Computed values

At the r²SCAN level, MgZnAlO$_2$(BO$_3$) [Pbam] shows a unit cell volume (36 atoms) of 326.2 Å³. According to r²SCAN, the Co-Sn compound Co$_2$Sn$_{13}$ [P$\bar{1}$] has a unit cell volume of 388.1 Å³, a number of formula units Z of 1 and a volume per atom of 25.87 Å³. At the B3LYP level, lanthanum lutetium bismuth oxide (La$_{16}$LuBi$_{15}$O$_{48}$) [R3] shows a unit cell volume (hexagonal axes, 240 atoms) of 4397 Å³ and a volume per atom of 18.32 Å³. According to r²SCAN, iridium ruthenium germanide (IrRuGe$_4$) [P4/mmm] has a unit cell volume of 102.6 Å³ and a number of atoms in the cell of 6. According to r²SCAN, LaY2GaO6 [Cmc21] has a unit cell volume (Z = 4) of 562.8 Å³ and a volume per atom of 14.07 Å³. At the r²SCAN level, CsAgPo [P4/nmm] shows a unit cell volume (Z = 2) of 231.6 Å³. At the GGA-PBEsol level, CsHgFCl$_2$ [P2$_1$/m] shows a unit cell volume (Z = 2) of 276.4 Å³ and a volume per atom of 27.64 Å³. At the HSE level, chromium nitride (CrN) [I4/mmm] shows a unit cell volume of 35.71 Å³ and a number of formula units Z of 2. According to r²SCAN, CdB$_6$O$_{10}$ [P2$_1$3] has a unit cell volume (68 atoms) of 724.9 Å³. According to r²SCAN, Mg$_2$La$_2$Au$_2$Si$_3$Ge [C2] has a unit cell volume of 405.2 Å³ and a number of formula units Z of 2. According to PET-MAD-S 1.6 (machine-learned potential), CsClF [I4/mmm] has a unit cell volume of 345.2 Å³ and a number of atoms in the cell of 12. At the GGA-PBEsol level, MgZnS2 [R-3m] shows a unit cell volume (hexagonal axes) of 270.8 Å³ and a number of formula units Z of 3. At the BEEF-vdW level, scandium zirconium germanide (ScZrGe) [P4/nmm] shows a unit cell volume (Z = 2) of 126.3 Å³. According to GGA-PBEsol, Hf$_4$S$_5$TeSe$_2$ [Cm] has a unit cell volume of 572.1 Å³ and a number of formula units Z of 2. According to MS2, TaNb2Si2 [P4/mbm] has a unit cell volume (10 atoms) of 156.1 Å³. At the r²SCAN level, Fe3MnB2 [Fmm2] shows a unit cell volume of 224.1 Å³, a number of formula units Z of 4 and a volume per atom of 9.336 Å³. According to HISS, scandium iridium oxide (Sc$_6$IrO$_{12}$) [R$\bar{3}$] has a unit cell volume (hexagonal axes) of 636.7 Å³ and a number of atoms in the cell of 57. At the PET-OMAD-S (machine-learned potential) level, the Ba-Sr-Au-In compound BaSr$_2$Au$_3$In$_9$ [Fmm2] shows a unit cell volume of 1569 Å³ and a number of formula units Z of 4. At the PET-OMat-S (machine-learned potential) level, Sn$_2$Ge$_3$Se$_2$Te$_3$ [R3m] shows a unit cell volume (hexagonal axes) of 851.8 Å³ and a number of formula units Z of 3. At the r²SCAN level, FeRh3 [I4/mmm] shows a unit cell volume of 107.7 Å³ and a number of formula units Z of 2. According to SCAN+rVV10, LiTiNO [Pmmn] (remark: doubtful: the cell isn't fully relaxed) has a unit cell volume of 71.90 Å³ and a number of formula units Z of 2. According to r²SCAN, bismuth selenide (Bi$_6$Se$_5$) [C2/m] has a unit cell volume of 655.3 Å³, a number of formula units Z of 2 and a volume per atom of 29.79 Å³. According to r2SCAN+D3(BJ), Hf$_4$N$_4$At$_3$Br [Fmm2] has a unit cell volume of 1163 Å³, a number of formula units Z of 4 and a volume per atom of 24.24 Å³. According to r²SCAN, CdZn$_5$STe$_5$ [Cm] has a unit cell volume of 671.2 Å³ and a number of formula units Z of 2. At the GGA-PBEsol level, hafnium ruthenium cobalt phosphide (HfRuCoP$_2$) [I$\bar{4}$m2] shows a unit cell volume of 132.6 Å³ and a number of formula units Z of 2. At the r2SCAN+D3 level, tetradymite-type Bi2Te2Se [R-3m] shows a unit cell volume (hexagonal axes) of 495.7 Å³ and a number of atoms in the cell of 15. According to r2SCAN+rVV10, C$_{18}$H$_{16}$Cl$_2$N$_4$O$_2$S$_2$ [P$\bar{1}$] has a unit cell volume (Z = 1) of 459.4 Å³ and a volume per atom of 10.44 Å³. At the GGA-PBEsol level, Ga6As5N [P31m] shows a unit cell volume (12 atoms) of 243.8 Å³. At the r²SCAN level, thallium potassium gallium fluoride (Tl$_2$KGaF$_6$) [Fm$\bar{3}$m] shows a unit cell volume of 677.1 Å³, a number of atoms in the cell of 40 and a volume per atom of 16.93 Å³. At the r²SCAN level, manganese aluminum boride (Mn$_4$AlB$_5$) [Pmmm] shows a unit cell volume (Z = 1) of 87.30 Å³. At the HSE06+D3 level, Ca$_3$Cd$_7$(OH)$_{10}$Cl$_{10}$ [P2$_1$/m] shows a unit cell volume (Z = 2) of 1246 Å³ and a volume per atom of 15.58 Å³. At the r²SCAN level, Li$_3$BaCaPN$_4$ [Cc] shows a unit cell volume of 487.6 Å³ and a number of formula units Z of 4.